Simulation summary

Y2FeCoAl4 (Amm2); r2SCAN; Y 4d partial density of states at the Fermi level per eV per Y atom: 0.76; Fe 3d partial density of states at the Fermi level per eV per Fe atom: 0.90; Co 3d partial density of states at the Fermi level per eV per Co atom: 1.08; Al 3p partial density of states at the Fermi level per eV per Al atom: 0.38
La6Rh2PtN (R3); r2SCAN; La 5d partial density of states at the Fermi level per eV per La atom: 0.91; La 4f partial density of states at the Fermi level per eV per La atom: 0.088; Rh 4d partial density of states at the Fermi level per eV per Rh atom: 0.20; Pt 5d partial density of states at the Fermi level per eV per Pt atom: 0.10; N 2p partial density of states at the Fermi level per eV per N atom: 0.090
La₃Nb₂N₆ (I4/mmm); r2SCAN; La 5d partial density of states at the Fermi level per eV per La atom: 0.20; La 4f partial density of states at the Fermi level per eV per La atom: 0.065; Nb 4d partial density of states at the Fermi level per eV per Nb atom: 0.38; N 2p partial density of states at the Fermi level per eV per N atom: 0.043
RbEuSiS₄ (P2₁2₁2₁); r²SCAN+rVV10; Eu 5d partial density of states at the Fermi level per eV per Eu atom: 0.029; Eu 4f partial density of states at the Fermi level per eV per Eu atom: 0.78; Si 3p partial density of states at the Fermi level per eV per Si atom: 0.002; S 3p partial density of states at the Fermi level per eV per S atom: 0.14
NbRh5Ga4 (P4/mmm); r2SCAN; Nb 4d partial density of states at the Fermi level per eV per Nb atom: 0.85; Rh 4d partial density of states at the Fermi level per eV per Rh atom: 0.34; Ga 4s partial density of states at the Fermi level per eV per Ga atom: 0.032; Ga 4p partial density of states at the Fermi level per eV per Ga atom: 0.085
Mg₂Pt₃Ga (R-3m); r2SCAN; Pt 5d partial density of states at the Fermi level per eV per Pt atom: 0.16; Ga 4s partial density of states at the Fermi level per eV per Ga atom: 0.060; Ga 4p partial density of states at the Fermi level per eV per Ga atom: 0.22
In₂Ga₈Al (P4/mmm); r2SCAN; In 5s partial density of states at the Fermi level per eV per In atom: 0.13; In 5p partial density of states at the Fermi level per eV per In atom: 0.30; Ga 4s partial density of states at the Fermi level per eV per Ga atom: 0.079; Ga 4p partial density of states at the Fermi level per eV per Ga atom: 0.31; Al 3p partial density of states at the Fermi level per eV per Al atom: 0.22
Mg₄PdSn₃ (P4/mmm); r2SCAN; Pd 4d partial density of states at the Fermi level per eV per Pd atom: 0.085; Sn 5s partial density of states at the Fermi level per eV per Sn atom: 0.078; Sn 5p partial density of states at the Fermi level per eV per Sn atom: 0.40
La4PTe2Se (P2/m); r²SCAN+rVV10; La 5d partial density of states at the Fermi level per eV per La atom: 0.67; La 4f partial density of states at the Fermi level per eV per La atom: 0.12; P 3p partial density of states at the Fermi level per eV per P atom: 0.050; Te 5s partial density of states at the Fermi level per eV per Te atom: 0.002; Te 5p partial density of states at the Fermi level per eV per Te atom: 0.069; Se 4p partial density of states at the Fermi level per eV per Se atom: 0.042
Ta6MoIr (I4/mmm); r2SCAN; Ta 5d partial density of states at the Fermi level per eV per Ta atom: 0.43; Mo 4d partial density of states at the Fermi level per eV per Mo atom: 0.35; Ir 5d partial density of states at the Fermi level per eV per Ir atom: 0.19
CaRu₂Al₂B (P4/mmm); r2SCAN; Ca 3d partial density of states at the Fermi level per eV per Ca atom: 0.30; Ru 4d partial density of states at the Fermi level per eV per Ru atom: 0.43; Al 3p partial density of states at the Fermi level per eV per Al atom: 0.34; B 2p partial density of states at the Fermi level per eV per B atom: 0.12
NbPdPt (Imm2); r2SCAN; Nb 4d partial density of states at the Fermi level per eV per Nb atom: 0.91; Pd 4d partial density of states at the Fermi level per eV per Pd atom: 0.26; Pt 5d partial density of states at the Fermi level per eV per Pt atom: 0.29
Mg₅Pd₂Au (Pbam); r2SCAN; Pd 4d partial density of states at the Fermi level per eV per Pd atom: 0.12; Au 5d partial density of states at the Fermi level per eV per Au atom: 0.044
TiFe₆Al₆ (Immm); r2SCAN; Ti 3d partial density of states at the Fermi level per eV per Ti atom: 0.76; Fe 3d partial density of states at the Fermi level per eV per Fe atom: 0.49; Al 3p partial density of states at the Fermi level per eV per Al atom: 0.12
La2Pd6Al (R-3m); r2SCAN; La 5d partial density of states at the Fermi level per eV per La atom: 0.53; La 4f partial density of states at the Fermi level per eV per La atom: 0.043; Pd 4d partial density of states at the Fermi level per eV per Pd atom: 0.10; Al 3p partial density of states at the Fermi level per eV per Al atom: 0.37
Sr₃FeTiO₇ (I4mm); r²SCAN+U; Sr 4d partial density of states at the Fermi level per eV per Sr atom: 0.004; Fe 3d partial density of states at the Fermi level per eV per Fe atom: 0.15; Ti 3d partial density of states at the Fermi level per eV per Ti atom: 0.007; O 2p partial density of states at the Fermi level per eV per O atom: 0.071
NiPtCuGa (F-43m); r2SCAN; Ni 3d partial density of states at the Fermi level per eV per Ni atom: 0.92; Pt 5d partial density of states at the Fermi level per eV per Pt atom: 0.38; Cu 3d partial density of states at the Fermi level per eV per Cu atom: 0.12; Ga 4s partial density of states at the Fermi level per eV per Ga atom: 0.048; Ga 4p partial density of states at the Fermi level per eV per Ga atom: 0.37
FeCo₅Ni₁₂ (Cmmm); r2SCAN; Fe 3d partial density of states at the Fermi level per eV per Fe atom: 0.44; Co 3d partial density of states at the Fermi level per eV per Co atom: 0.86; Ni 3d partial density of states at the Fermi level per eV per Ni atom: 0.65
Pt₆Zn₃Ga (P2₁/m); r2SCAN; Pt 5d partial density of states at the Fermi level per eV per Pt atom: 0.38; Zn 3d partial density of states at the Fermi level per eV per Zn atom: 0.010; Ga 4s partial density of states at the Fermi level per eV per Ga atom: 0.063; Ga 4p partial density of states at the Fermi level per eV per Ga atom: 0.22
CaLaNi₄Si₂ (P-6m2); r2SCAN; Ca 3d partial density of states at the Fermi level per eV per Ca atom: 0.25; La 5d partial density of states at the Fermi level per eV per La atom: 0.73; La 4f partial density of states at the Fermi level per eV per La atom: 0.064; Ni 3d partial density of states at the Fermi level per eV per Ni atom: 0.47; Si 3p partial density of states at the Fermi level per eV per Si atom: 0.38
Pd₈Ga₂Ge (C2/m); r2SCAN; Pd 4d partial density of states at the Fermi level per eV per Pd atom: 0.24; Ga 4s partial density of states at the Fermi level per eV per Ga atom: 0.083; Ga 4p partial density of states at the Fermi level per eV per Ga atom: 0.34; Ge 4s partial density of states at the Fermi level per eV per Ge atom: 0.079; Ge 4p partial density of states at the Fermi level per eV per Ge atom: 0.42
Rh4IrCu (C2/m); r2SCAN; Rh 4d partial density of states at the Fermi level per eV per Rh atom: 1.32; Ir 5d partial density of states at the Fermi level per eV per Ir atom: 1.14; Cu 3d partial density of states at the Fermi level per eV per Cu atom: 0.40
Y₆Au₅Sn (Cmmm); r2SCAN; Y 4d partial density of states at the Fermi level per eV per Y atom: 0.73; Au 5d partial density of states at the Fermi level per eV per Au atom: 0.078; Sn 5s partial density of states at the Fermi level per eV per Sn atom: 0.026; Sn 5p partial density of states at the Fermi level per eV per Sn atom: 0.25
Zr3NiIr2Ga2Al (Amm2); r2SCAN; Zr 4d partial density of states at the Fermi level per eV per Zr atom: 0.48; Ni 3d partial density of states at the Fermi level per eV per Ni atom: 0.29; Ir 5d partial density of states at the Fermi level per eV per Ir atom: 0.40; Ga 4s partial density of states at the Fermi level per eV per Ga atom: 0.020; Ga 4p partial density of states at the Fermi level per eV per Ga atom: 0.29; Al 3p partial density of states at the Fermi level per eV per Al atom: 0.28